CaLaRhPt (space group Amm2), on the lattice of CaLaRhNi by PBEsol => lowest zone-center optical phonon frequency (negative if imaginary) 72.56 cm^-1
Ti<sub>3</sub>Pd<sub>4</sub>Sb<sub>4</sub> (space group Pm) by HSE06 => maximum absolute local magnetic moment on Ti (atomic-sphere integration) 0.76 μB